Computed values

1. Os2B [P63/mmc]: r²SCAN unit cell volume (Z = 2) 69.54 Å³, volume per atom 11.59 Å³
2. C15 Mo2Zr: r2SCAN+D3 unit cell volume 432.5 Å³, number of atoms in the cell 24, volume per atom 18.02 Å³
3. monoclinic ScBiCaSe4 [P2/m]: r2SCAN+rVV10 unit cell volume 185.8 Å³, number of formula units Z 1, volume per atom 26.54 Å³
4. trigonal Cd2BaSb2 [P-3m1]: GGA-PBEsol unit-cell volume (Z = 1) 158.0 Å³
5. tetragonal PdNbNO [P4/nmm]: LDA volume of the unit cell 83.23 Å³, number of formula units Z 2, volume per atom 10.40 Å³
6. monoclinic TaMgLaCaO6 [Pc]: r2SCAN+rVV10 cell volume (20 atoms) 244.0 Å³, volume per atom 12.20 Å³
7. post-perovskite calcium iridate: GGA-PBEsol cell volume (Z = 4) 224.1 Å³, volume per atom 11.20 Å³
8. tetragonal Sn4La10O3 [I4/mmm]: r²SCAN volume of the unit cell (34 atoms) 934.3 Å³, volume per atom 27.48 Å³
9. BiMnIn2Se6 [C2/c]: r2SCAN+rVV10 volume of the conventional unit cell 1084 Å³, number of atoms in the cell 40, volume per atom 27.11 Å³
10. tetragonal Ga4MnBeSe8 [P-4]: r²SCAN unit cell volume (Z = 1) 332.1 Å³
11. monoclinic Mn2NaKO4 [C2/m]: r2SCAN+U+rVV10 unit cell volume 186.7 Å³, number of formula units Z 2
12. Ba4O3F [Pm-3m]: GGA-PBEsol unit cell volume (Z = 1) 163.5 Å³
13. RuCoNi2Al6 [P3m1]: r²SCAN cell volume V (Z = 1) 139.8 Å³
14. cubic SrBaNaO6At [F-43m]: HSE unit cell volume 592.3 Å³, number of atoms in the cell 40
15. tetragonal Rh2Ta [I41/amd]: r²SCAN volume of the conventional unit cell 358.8 Å³, number of formula units Z 8, volume per atom 14.95 Å³
16. double perovskite RuNiLa2O6: GGA-PBEsol conventional cell volume 240.4 Å³, number of atoms in the cell 20, volume per atom 12.02 Å³